Computed values

DFT (r2SCAN) gives K3Tl3CoO8 (No. 166) a saturation magnetization of 0.050 T.

DFT (r2SCAN) gives ZrCrAl (Imma) a saturation magnetization of 0.22 T and a spin polarization of the density of states at the Fermi level of 23 %.

DFT (r2SCAN) predicts that Eu2TiO5 (No. 62) has a saturation magnetization of 1.24 T.

DFT (r2SCAN) predicts that EuAu5Ga (No. 119) has a saturation magnetization of 0.59 T and a spin polarization of the density of states at the Fermi level of 25 %.

r2SCAN+U gives Mg2Mn3O8 (No. 166) a saturation magnetization of 0.79 T.

r2SCAN+rVV10 predicts that Co2HfNb4Se12 (C2/m) has a saturation magnetization of 0.017 T and a spin polarization of the density of states at the Fermi level of -6 %.

DFT (r2SCAN) predicts that MnCo5Ga2 (No. 139) has a saturation magnetization of 1.31 T and a spin polarization of the density of states at the Fermi level of 41 %.

r2SCAN+U predicts that MgFe2PaO6 (R3) has a saturation magnetization of 0.10 T.

r2SCAN+rVV10 gives Ba4PtSBr2 (No. 10) a saturation magnetization of 0.067 T and a spin polarization of the density of states at the Fermi level of 44 %.

r2SCAN+U gives K3MnF6 (No. 14) a saturation magnetization of 0.28 T.

DFT (r2SCAN) predicts that BaSr2BiO6 (No. 14) has a saturation magnetization of 0.068 T and a spin polarization of the density of states at the Fermi level of -97 %.

DFT (r2SCAN) gives Ca6Ir2Au (No. 71) a saturation magnetization of 0.015 T and a spin polarization of the density of states at the Fermi level of 15 %.

DFT (r2SCAN) gives Y3VPt12 (No. 123) a saturation magnetization of 0.038 T and a spin polarization of the density of states at the Fermi level of 17 %.

DFT (r2SCAN) gives Rb3Li2ScF9 (No. 164) a saturation magnetization of 0.055 T and a spin polarization of the density of states at the Fermi level of -100 %.

DFT (r2SCAN) predicts that Co2Ni3Rh2 (No. 12) has a saturation magnetization of 1.13 T and a spin polarization of the density of states at the Fermi level of -65 %.

DFT (r2SCAN) predicts that Ti6Co5Ir (No. 71) has a saturation magnetization of 0.38 T and a spin polarization of the density of states at the Fermi level of 68 %.

DFT (r2SCAN) gives Sc2CoAl3 (No. 194) a saturation magnetization of 0.026 T and a spin polarization of the density of states at the Fermi level of -7 %.

DFT (r2SCAN) predicts that Pd8Pt2Zn (No. 12) has a saturation magnetization of 0.084 T and a spin polarization of the density of states at the Fermi level of -15 %.

r2SCAN+U gives CuSO4·3H2O (No. 9) a saturation magnetization of 0.088 T.

DFT (r2SCAN) gives Sr3TaO6 (No. 12) a saturation magnetization of 0.075 T and a spin polarization of the density of states at the Fermi level of -100 %.

r2SCAN+U gives Cs2AgPu3O12 (No. 166) a saturation magnetization of 0.036 T.

DFT (r2SCAN) predicts that Zr6Co5Ni (No. 71) has a saturation magnetization of 0.23 T and a spin polarization of the density of states at the Fermi level of 26 %.

DFT (r2SCAN) gives Eu5Pt2 (C2/c) a saturation magnetization of 1.96 T and a spin polarization of the density of states at the Fermi level of 52 %.

DFT (r2SCAN) gives CaBi7Ti6O24 (No. 1) a saturation magnetization of 0.024 T.

DFT (r2SCAN) predicts that SrRhPF (No. 129) has a saturation magnetization of 0.061 T and a spin polarization of the density of states at the Fermi level of 32 %.

DFT (r2SCAN) gives La2Rh4IrSb3 (No. 115) a saturation magnetization of 0.039 T and a spin polarization of the density of states at the Fermi level of 2 %.

r2SCAN+U gives Co2Ti3P6TeO24 (No. 146) a saturation magnetization of 0.10 T.

DFT (r2SCAN) predicts that Zr3Zn3Al (Imm2) has a saturation magnetization of 0.081 T and a spin polarization of the density of states at the Fermi level of -16 %.

DFT (r2SCAN) gives SrCa3Ni (Pm-3m) a saturation magnetization of 0.022 T and a spin polarization of the density of states at the Fermi level of -46 %.

r2SCAN+rVV10 predicts that InTi5Te8 (No. 12) has a saturation magnetization of 0.13 T and a spin polarization of the density of states at the Fermi level of 31 %.

r2SCAN+U predicts that RbCr(CO3)2 (No. 148) has a saturation magnetization of 0.27 T.

DFT (r2SCAN) gives Ag2PbRhF8 (No. 10) a saturation magnetization of 0.067 T and a spin polarization of the density of states at the Fermi level of -98 %.